Simulation summary

Calculations on K2Ba2BiSb (P-4m2, #115) (biaxially strained by -1.5% in the (100) plane) with HSE yield a theoretical band-gap energy of 1.47 eV. Calculations on Sm2OSeF2 (P63/m) (at 300 K) with r²SCAN yield a third- to second-order force ratio F3/F2 in percent at classical thermal displacements of 16, a four-phonon percentage of the total scattering rate of heat-carrying phonons of 4 and a coherences' conductivity κC as a percentage of total lattice thermal conductivity of 10. With HSE, we obtain for Lu6Pb3O2 (I4/mmm, #139) (constrained to the La6Pb3O2 lattice) (remark: doubtful: a control may not isolate what it is meant to, or may not be quite as described) an electronic density of states near the Fermi level (within about 0.4 eV) of 0.468 states/eV per atom. With r2SCAN+rVV10, we obtain for the cubic Ir (110)/trigonal Te (10-10) interface (remark: this method failed a lab check: work of separation) a W_sep of 2.97 J m-2. Calculations on In3AsS4 (P21/m, #11) (spin-restricted) with r2SCAN+rVV10 yield a volume of 24.9 Å3/atom. Calculations on B2Al2NAs3 (C2, #5) with PET-OMat-S (machine-learned potential) yield a modulus of rigidity (Hill average) of 77.64 GPa, an E_Hill of 189.8 GPa, a highest zone-center phonon frequency of the computed cell of 796.4 1/cm, a Poisson's ratio (Voigt–Reuss–Hill average) of 0.222, a polycrystalline longitudinal sound velocity of 7.086 km/s and a speed of sound (shear waves, polycrystal) of 4.235 km/s. With r²SCAN, we obtain for AuSn2As (R-3m, #166) a bulk modulus of 73 GPa. With r2SCAN+rVV10, we obtain for the pyrochlore La2Zr2O7 (110)/cubic PbS (110) interface a W_sep of 0.46 J m-2, a shortest distance across the interface of 2.33 Å and a dipole potential step across the interface of -0.47 eV. With HSE, we obtain for Ce5Zr2O12 (C2/m, #12) a theoretical direct gap Eg^dir of 0.23 eV. With r²SCAN, we obtain for Ca3P4 (Fdd2) (remark: signs depend on the cell's orientation) a piezoelectric matrix element d15 (strain-charge form) of -3.2 pC/N, a piezoelectric matrix element d24 (strain-charge form) of 3.3 pC/N, a piezoelectric matrix element d31 (strain-charge form) of -0.6 pC/N, a piezoelectric matrix element d32 (strain-charge form) of 0.5 pC/N and a piezoelectric matrix element d33 (strain-charge form) of -2.6 pC/N. With r2SCAN+rVV10, we obtain for Li2InGaSe4 (I-4, #82) a ΔEf of -1.03 eV atom⁻¹. Calculations on the Hf5Co (010) surface (Cmcm, #63) (spin-restricted) with r²SCAN yield a surface energy per unit area of 1.97 J m-2. Calculations on Li4CrVTe2O12 (P1) with r²SCAN yield a Nv at 300 K of 1.2e+20 per cm³, an energy offset ΔE to the next same-spin valence band of 0.25 eV and an energy separation between the spin-up and spin-down valence-band maxima of 1.50 eV. Calculations on Ba5Sn2As6 (Pbam) with r2SCAN+rVV10 yield a nearest-neighbour bond length d(Sn–As) of 2.62 Å and a nearest-neighbour bond length d(Ba–As) of 3.24 Å. Calculations on Ba3Sr3Ag2Au (P-62m) with r²SCAN yield a 5p orbital population per Ba atom (occupied states) of 6.0, an occupied Ba 5p band center relative to the Fermi level of -14.57 eV, a 4d orbital population per Ag atom (occupied states) of 9.9, an occupied Ag 4d band center relative to the Fermi level of -4.84 eV, a 5d orbital population per Au atom (occupied states) of 9.9 and an occupied Au 5d band center relative to the Fermi level of -4.57 eV. With r2SCAN+rVV10, we obtain for amorphous Sb34Se66 a mass density of 5.155 g/cc and a formation energy relative to the pure elements of -0.138 eV atom⁻¹. Calculations on a randomly mixed alloy of CdTe0.257Se0.743 (F-43m, #216) with r2SCAN+rVV10 yield a volume of 29.9 Å3/atom. Calculations on Mg5Ir6Si (Immm, #71) with r²SCAN yield a (ρλ)_max (worst transport axis) of 11.5 ×10⁻¹⁶ Ω m². With HSE, we obtain for CePt2 (Fd-3m, #227) a μ_spin(Ce) of 1.00 μ_B. Calculations on NiMnI4 (R-3m, #166) with r2SCAN+U+rVV10 yield a mean Bader effective charge QB of Ni of 0.79 e, a mean Bader effective charge QB of Mn of 1.21 e and a mean Bader effective charge QB of I of -0.50 e. Calculations on distrontium cuprate (Sr2CuO3) (Immm, #71) with r²SCAN yield an energy offset ΔE to the next same-spin valence band of 0.95 eV. With r2SCAN with HSE06 band edges, we obtain for the O self-interstitial (O(i)) in Ba4Zr3O10 (I4/mmm, #139) (remark: further charges may be stable) a (2+/0) level's depth below the conduction band minimum of 4.59 eV, a (0/2−) level relative to the valence band maximum of 2.43 eV and a (0/2−) level's depth below the conduction band minimum of 2.26 eV. With GLLB-SC, we obtain for Al3N2As (Cmc21, #36) (+2.25% (001) biaxial strain, out-of-plane dimension fixed) a me* of 0.38 m_0. With r2SCAN with HSE06 band edges, we obtain for an O vacancy defect (Vac(O)) in Ba3Bi2(PO4)4 (C2/c, #15) (8f site at (0.07, 0.32, 0.4), most favorable growth conditions for the defect) (remark: further charges may be stable) an energy of defect formation with the Fermi level at the gap centre of 1.47 eV. Calculations on Ag4Au5Cu6 (R3, #146) with GGA-PBEsol yield a volume of 16.0 Å3/atom. Calculations on cubic tungstic oxide with r2SCAN with spin–orbit coupling yield a spin-splitting strength α in the conduction band of 0.00 eV Å. Calculations on Hf3PdO (Cmcm, #63) with HSE yield a volume of 16.5 Å3/atom. Calculations on NbCoNiGa (F-43m, #216) with r²SCAN yield a bare plasma frequency ωpl of 1.39 eV, a root mean square (RMS) electron velocity on the Fermi surface of 1.39 ×10⁵ m/s and a figure of merit ρ0λ of 45.1 ×10⁻¹⁶ Ω m². With HSE, we obtain for SrAg2InF8 (P-1, #2) a theoretical band-gap energy of 0.41 eV. With r2SCAN with spin–orbit coupling, we obtain for electrons as charge carriers in magnesium pyrovanadate (Mg2V2O7) (C2/c, #15) a max. power factor/τ (T = 300 K) of 10 ×10¹⁰ W/(m K² s), a max. power factor/τ (T = 600 K) of 12 ×10¹⁰ W/(m K² s) and a max. power factor/τ (T = 900 K) of 11 ×10¹⁰ W/(m K² s). Calculations on Ba3SrMg2Si4O14 (Cm, #8) (temperature: 600 K) with r²SCAN yield a phonon frequency at 50% of cumulative κ_lat (grain size 100 nm) of 56 1/cm and a phonon frequency at 90% of cumulative κ_lat (grain size 100 nm) of 496 1/cm. Calculations on TaVIr2O8 (Immm, #71) with SevenNet-0 (machine-learned potential) yield a wavenumber of the lowest-lying optical phonon at the Brillouin zone centre (negative if imaginary) of 60.70 1/cm.